formula	symmetry	system	theory	remark	result	experimental value
monoclinic double perovskite Sr$_2$InNbO$_6$	-	-	r2SCAN	-	convex hull distance ΔE$_{hull}$ 0.0 meV atom⁻¹; cohesive energy 5.85 eV per atom; crystallographic density D$_x$ 5.92 g/cc	-
rhombohedral B$_4$C	-	-	GW (G0W0 from r²SCAN)	-	calculated energy band gap 2.64 eV	band gap = 2.0 eV (icosahedral)
LaPd$_3$/Si(111) interface	-	-	r2SCAN	-	specific interface energy γ$_i$ -0.15 J/m²	-
YMn2PN	Cmcm	-	r2SCAN	-	single-crystal elastic constant C11 221 GPa; single-crystal elastic constant C12 76.2 GPa; single-crystal elastic constant C13 62.7 GPa; single-crystal elastic constant C22 213 GPa; single-crystal elastic constant C23 28.6 GPa; single-crystal elastic constant C33 245 GPa	-
Ba2Bi2S5	C2/m	(110) surface, 9.7 Å film	PBEsol	-	surface electron affinity 2.59 eV	-
Y2CoRhAl	Imm2	-	r2SCAN	-	Co–Al nearest-neighbor distance 2.44 angstrom; Rh–Al nearest-neighbor distance 2.54 angstrom; Y–Co nearest-neighbor distance 2.93 angstrom	-
MgZnPt$_6$	Fm-3m, #225	-2.4% (111) biaxial strain, out-of-plane dimension fixed	PBEsol	-	density of electronic states g(E) within roughly 0.2 eV on either side of the Fermi level 0.802 states/eV per atom; strain energy per atom 31.57 meV atom⁻¹; average in-plane normal stress (+ tensile, − compressive) -15.41 GPa	-
Zr3CN2	P-3m1	-	r2SCAN	-	single-crystal elastic constant C11 470 GPa; single-crystal elastic constant C12 133 GPa; single-crystal elastic constant C13 149 GPa; single-crystal elastic constant C33 446 GPa; single-crystal elastic constant C44 182 GPa; single-crystal elastic constant C14 21.1 GPa	-
beta-In$_2$S$_3$	-	H in an interstitial position (H$_\text{i}$)	r²SCAN with HSE06 band edges	-	E(+1/0) - E$_{VBM}$ 1.85 eV; E$_{CBM}$ - E(+1/0) 0.02 eV	-
Ca$_2$Au$_3$Ga	R-3m, #166	-	HSE06	-	B$_0$ 75 GPa	-
Sn$_2$O(CN$_2$)	Pccn, #56	F-on-O substitution (F$_\text{O}$)	HSE06	-	E(+1/−1) - E$_{VBM}$ 1.83 eV; E$_{CBM}$ - E(+1/−1) 0.16 eV	-
Rb$_2$B$_{12}$H$_{12}$	Fm-3, #202	-	r2SCAN	without LO-TO splitting	highest-frequency Γ mode without LO–TO splitting 2595 cm^-1	-
MgTiI$_4$	P2/m, #10	-	r²SCAN+U+rVV10 shifted to the HSE06 gap	-	RI (long-wavelength limit) 2.09; ion-clamped dielectric constant 4.39; index of refraction at 589 nm 2.17; double refraction at long wavelengths 0.062; birefringence at 589 nm 0.080; direct absorption onset at α = 1 μm⁻¹ 2.73 eV	-
EuPb$_2$Bi	P4/mmm, #123	-	r²SCAN+rVV10	-	worst-axis resistivity scaling figure of merit ρ$_0$ × λ 16.2 ×10⁻¹⁶ Ω m²	-
TaNb$_2$C$_2$	R-3m, #166	-	r2SCAN	-	shear elastic modulus 147 GPa; modulus of elasticity 373 GPa	-
RaZnS$_2$	Cmcm, #63	-	r²SCAN+rVV10	-	average Bader volume of Ra 29.6 Å^3; average Bader volume of Zn 13.3 Å^3; average Bader volume of S 29.8 Å^3	-
CoIr3Sb4Te4	R3	-1.2% biaxial strain in the (0001) plane	PET-OMat-S (machine-learned potential)	-	wavenumber of the lowest-lying optical phonon at the Brillouin zone centre (negative if imaginary) 86.10 cm^-1	-
Zn$_2$MoO$_4$(TeO$_3$)	P2$_1$, #4	missing Te atom (v$_\text{Te}$)	r²SCAN with HSE06 band edges	further charges may be stable	300 K emission peak width (FWHM) for capture of a VBM hole by the -2 charge state 0.61 eV	-
L21 Pd$_2$HfAl	-	-	r2SCAN	-	DOS(E$_F$) (with SOC) 0.54 per eV per atom	-
ZrIr$_2$Li	P4/mmm, #123	-	MACE-MPA-0 (machine-learned potential)	-	E$_f$ -0.55 eV per atom	-
CaNiO$_2$	P4/mmm, #123	-	LDA+U	-	direction-averaged hole mass m$_h$ (harmonic mean) 1.043 m0; highest spin moment of any atom 1.650 μ_B	-
anti-CdI2-type Ta$_2$C	-	under biaxial strain of +0.8% in the (11-20) plane	r2SCAN	doubtful	average Fermi velocity 4.438 10⁵ m/s	-
NbPt$_5$Zn$_2$	I4/mmm, #139	-	PET-OMAD-S (machine-learned potential)	-	second-order elastic constant C$_{44}$ 102.2 GPa; Poisson's ratio (Voigt–Reuss–Hill average) 0.313; longitudinal wave velocity of the polycrystalline aggregate 4.433 km s⁻¹; aggregate shear-wave velocity V$_S$ 2.314 km s⁻¹; θ$_D$^el 314.6 K	-
C$_{14}$H$_{32}$B$_2$CoO$_{18}$	P-1, #2	-	r²SCAN+rVV10	-	m$_e$* (2° from [001]) 10 m0	-
Ni$_8$RuS$_8$	Fm-3m, #225	-	r2SCAN	-	Ni 3d orbital occupancy per atom 8.8; barycentre of the filled part of the Ni 3d band referenced to the Fermi energy -2.59 eV; Ru 4d orbital occupancy per atom 7.0; barycentre of the filled part of the Ru 4d band referenced to the Fermi energy -3.10 eV; S 3p orbital occupancy per atom 4.5; barycentre of the filled part of the S 3p band referenced to the Fermi energy -5.48 eV	-
K$_4$SiO$_4$	P2$_1$/c, #14	-	r2SCAN	-	Froehlich coupling parameter of the electron polaron 3.49; electron polaron binding energy E$_p$ 153 meV; electron polaron mass 1.1 m0; hole Fröhlich parameter α$_h$ 21.6; mean longitudinal optical phonon energy 42 meV	-
hcp Er	-	-	BLYP	-	second-order elastic constant C$_{33}$ 83.1 GPa; second-order elastic constant C$_{44}$ 26.4 GPa; second-order elastic constant C$_{66}$ 26.9 GPa	C33 = 84.7 GPa (single crystal), C44 = 27.53 GPa (hcp, 300 K)
CaZrGe$_2$O$_7$	C2, #5	electron transport	r²SCAN + SOC	-	Seebeck coefficient S at T = 900 K and doping concentration 1e+18 cm⁻³ -562 uV/K; Seebeck coefficient S at T = 900 K and doping concentration 1e+19 cm⁻³ -366 uV/K; Seebeck coefficient S at T = 900 K and doping concentration 1e+20 cm⁻³ -184 uV/K; Seebeck coefficient S at T = 900 K and doping concentration 1e+21 cm⁻³ -80 uV/K	-
NH$_4$PbCl$_3$	R3, #146	-	r²SCAN shifted to the HSE06 gap	-	index of refraction at 589 nm for light polarized perpendicular to the c-axis 1.88; n (E ∥ c, λ = 589 nm) 1.94	-
Y2Ru2B2C	C2/m	-	r2SCAN	-	Ru–C nearest-neighbor distance 1.89 angstrom; Ru–B nearest-neighbor distance 2.08 angstrom; Y–C nearest-neighbor distance 2.55 angstrom	-
YPd$_{15}$Sb$_4$	P4/mmm, #123	-	r2SCAN	-	avg. Bader charge (Y) 1.74 e; avg. Bader charge (Pd) -0.28 e; avg. Bader charge (Sb) 0.62 e	-
wurtz-stannite AgCd2GaSe4	Pmn21	-	r²SCAN+rVV10 and r²SCAN	-	Froehlich coupling parameter of the electron polaron 0.326; electron polaron binding energy E$_p$ 8.2 meV; electron polaron mass 0.10 m0; hole-polaron binding energy E$_b$ 22 meV; mean longitudinal optical phonon energy 25 meV	-